Simulation summary

tetragonal perovskite KNbO3 by PET-OMat-S (machine-learned potential) -> unit cell volume 68.73 Å³, number of atoms in the cell 5
HgMoN2 (space group P63/mmc) by r²SCAN+rVV10 -> cell volume (8 atoms) 99.92 Å³, volume per atom 12.49 Å³
MoP4Ta2V (space group Pm) by PBE -> unit cell volume 121.8 Å³, number of formula units Z 1
Sc4Se7Sn (space group P-3m1) by LDA -> conventional cell volume 276.7 Å³, number of formula units Z 1, volume per atom 23.06 Å³